Simulation summary

With r2SCAN meta-GGA, we obtain for Ti10VBi5 [I422] (remark: metallic, and in good metals electrons carry most of the heat) a bulk modulus divided by modulus of rigidity of 1.82, a compressional wave velocity of 4.42 km/s, a transverse sound velocity of 2.49 km/s, an average speed of sound of 2.77 km/s, a Debye temperature of 307 K and a minimal lattice thermal conductivity (k_min) of 0.72 W/m·K.

With r2SCAN meta-GGA, we obtain for CrFeCo2 [P4/mmm] a Curie point T_c of 1890 K, a mean-field critical temperature of 2340 K and a magnon band width of 747 meV.